Computed values

As1 Ga2 In2 Sb3 (space group R-3m) / GGA-PBEsol / cell volume (hexagonal axes) 577.9 Å³ / number of atoms in the cell 24
As2 Cu1 Gd1 Mg1 (space group P3m1) / r²SCAN / unit cell volume (5 atoms) 104.2 Å³
O5 Ru1 W1 (space group Pmma) / GGA-PBE / cell volume V (Z = 2) 163.3 Å³
Cu5 Ni5 Y2 (space group Pmmm) / r²SCAN / cell volume V (Z = 1) 165.1 Å³ / volume per atom 13.76 Å³
AuAg4Sn (space group Pm) / HSE / volume of the conventional unit cell (Z = 1) 112.3 Å³ / volume per atom 18.71 Å³
Br5 Na2 Rb3 (space group I4/mmm) / PET-MAD-S 1.6+D3(BJ) (machine-learned potential) / unit cell volume 698.1 Å³ / number of formula units Z 2
La2PdPtZn4 (space group Amm2) / r²SCAN / cell volume V 318.6 Å³ / number of atoms in the cell 16 / volume per atom 19.91 Å³
Na1 S2 Sc1 (space group R-3m) / HSE / volume of the unit cell (hexagonal axes, 12 atoms) 241.5 Å³
Cl3 Cs2 I1 Sr1 (space group P4/nmm) / r2SCAN+rVV10 / volume of the conventional unit cell 571.5 Å³ / number of formula units Z 2
RhZnBi4 (space group P4/mmm) / HSE / unit cell volume 158.6 Å³ / number of atoms in the cell 6
Ag1 Ba1 P1 (space group P-6m2) / SCAN / volume of the conventional unit cell (Z = 1) 77.87 Å³
Sb2 Se2 Te1 (space group R3m) / PBE+D3(BJ) / unit cell volume (hexagonal axes, 15 atoms) 417.7 Å³
Ge2 La2 Sn1 (space group P4/mbm) / MS-PBEl / volume of the conventional unit cell 262.3 Å³ / number of formula units Z 2
Rb6 S6 U1 (space group R-3) / r2SCAN+rVV10 / volume of the unit cell (hexagonal axes) 1167 Å³ / number of atoms in the cell 39
HfMo2VC4 (space group I4/mmm) / r²SCAN / volume of the unit cell (16 atoms) 168.0 Å³ / volume per atom 10.50 Å³
tetradymite-type Sb2SeTe2 (space group R-3m) / PBE+D3(BJ) / cell volume V (hexagonal axes, 15 atoms) 445.2 Å³
Ru3 W5 (space group Cmmm) / r²SCAN / conventional cell volume (16 atoms) 242.2 Å³
Cs2CuCmCl6 (space group Fm-3m) / r2SCAN+rVV10 / cell volume (40 atoms) 1132 Å³
scheelite-type yttrium orthovanadate / PET-OMAD-S (machine-learned potential) / unit cell volume (Z = 4) 278.4 Å³ / volume per atom 11.60 Å³
Cl1 Ga1 Se1 (space group Pnnm) / rev-vdW-DF2 / unit-cell volume 306.0 Å³ / number of atoms in the cell 12
Hf1 N3 Ti1 Zr1 (space group Imm2) / PET-OMat-S (machine-learned potential) / unit cell volume 134.8 Å³ / number of formula units Z 2 / volume per atom 11.23 Å³
Cs9K3Mn2W4O24 (space group P-1) / r2SCAN+U / unit-cell volume 899.6 Å³ / number of formula units Z 1
Ge4 Pt1 (space group P3121) / SevenNet-0 (machine-learned potential) / volume of the conventional unit cell 278.7 Å³ / number of atoms in the cell 15 / volume per atom 18.58 Å³
IrPtSi2 (space group Pmn21) / GGA-PBEsol / conventional cell volume 115.4 Å³ / number of atoms in the cell 8